Calculated properties

orthorhombic Cu2AsSe2S (space group Cmc21) was studied in DFT (r2SCAN), where its volume-normalized absorption cross section of a small nanosphere in water (400–700 nm) equals 9.8 μm²/μm³ and its volume-normalized absorption cross section of a small nanosphere in water (700–1350 nm) equals 8.1 μm²/μm³. Within DFT (r2SCAN), BaAg2InGe (space group Imm2) is found to have a volume-normalized absorption cross section of a small nanosphere in water (400–700 nm) of 16 μm²/μm³ and a volume-normalized absorption cross section of a small nanosphere in water (700–1350 nm) of 6.1 μm²/μm³. orthorhombic ScRuRhAl (space group Pmmm) was studied in DFT (r2SCAN), where its volume-normalized absorption cross section of a small nanosphere in water (400–700 nm) equals 14 μm²/μm³ and its volume-normalized absorption cross section of a small nanosphere in water (700–1350 nm) equals 9.5 μm²/μm³. Within DFT (r2SCAN), cubic MgNi4Sn (space group F-43m) is found to have a volume-normalized absorption cross section of a small nanosphere in water (400–700 nm) of 21 μm²/μm³ and a volume-normalized absorption cross section of a small nanosphere in water (700–1350 nm) of 4.2 μm²/μm³. Within DFT (r2SCAN), orthorhombic Sc2NiRhAl4 (space group Amm2) is found to have a volume-normalized absorption cross section of a small nanosphere in water (400–700 nm) of 18 μm²/μm³ and a volume-normalized absorption cross section of a small nanosphere in water (700–1350 nm) of 5.5 μm²/μm³. tetragonal Pd5CdAl4 (space group P4/mmm) was studied in DFT (r2SCAN), where its volume-normalized absorption cross section of a small nanosphere in water (400–700 nm) equals 35 μm²/μm³ and its volume-normalized absorption cross section of a small nanosphere in water (700–1350 nm) equals 1.7 μm²/μm³. Within DFT (r2SCAN), orthorhombic MgRhAuZn (space group Pmmm) is found to have a volume-normalized absorption cross section of a small nanosphere in water (400–700 nm) of 18 μm²/μm³ and a volume-normalized absorption cross section of a small nanosphere in water (700–1350 nm) of 5.9 μm²/μm³. Within DFT (r2SCAN), orthorhombic SrNi2Al3 (space group Cmcm) is found to have a volume-normalized absorption cross section of a small nanosphere in water (400–700 nm) of 17 μm²/μm³ and a volume-normalized absorption cross section of a small nanosphere in water (700–1350 nm) of 7.5 μm²/μm³. orthorhombic MoNi (space group Cmcm) was studied in DFT (r2SCAN), where its volume-normalized absorption cross section of a small nanosphere in water (400–700 nm) equals 7.5 μm²/μm³ and its volume-normalized absorption cross section of a small nanosphere in water (700–1350 nm) equals 3.3 μm²/μm³. cubic RhPdCuIn (space group F-43m) was studied in DFT (r2SCAN), where its volume-normalized absorption cross section of a small nanosphere in water (400–700 nm) equals 19 μm²/μm³ and its volume-normalized absorption cross section of a small nanosphere in water (700–1350 nm) equals 5.7 μm²/μm³. Within DFT (r2SCAN), Ho5Tl3 (space group I4/mcm) is found to have a volume-normalized absorption cross section of a small nanosphere in water (400–700 nm) of 22 μm²/μm³ and a volume-normalized absorption cross section of a small nanosphere in water (700–1350 nm) of 5.5 μm²/μm³. Within DFT (r2SCAN), orthorhombic NdAu2In4 (space group Pnma) is found to have a volume-normalized absorption cross section of a small nanosphere in water (400–700 nm) of 10 μm²/μm³ and a volume-normalized absorption cross section of a small nanosphere in water (700–1350 nm) of 3.7 μm²/μm³. Within r2SCAN+rVV10, rhombohedral Bi3As (space group R3m) is found to have a volume-normalized absorption cross section of a small nanosphere in water (400–700 nm) of 7.2 μm²/μm³ and a volume-normalized absorption cross section of a small nanosphere in water (700–1350 nm) of 2.2 μm²/μm³. SrAgGaAl2 (space group Imm2) was studied in DFT (r2SCAN), where its volume-normalized absorption cross section of a small nanosphere in water (400–700 nm) equals 14 μm²/μm³ and its volume-normalized absorption cross section of a small nanosphere in water (700–1350 nm) equals 8.1 μm²/μm³. Within DFT (r2SCAN), Ni4GaGe (space group Pmc21) is found to have a volume-normalized absorption cross section of a small nanosphere in water (400–700 nm) of 21 μm²/μm³ and a volume-normalized absorption cross section of a small nanosphere in water (700–1350 nm) of 4.6 μm²/μm³. Within DFT (r2SCAN), tetragonal La2AuAl (space group P4/mmm) is found to have a volume-normalized absorption cross section of a small nanosphere in water (400–700 nm) of 20 μm²/μm³ and a volume-normalized absorption cross section of a small nanosphere in water (700–1350 nm) of 4.2 μm²/μm³.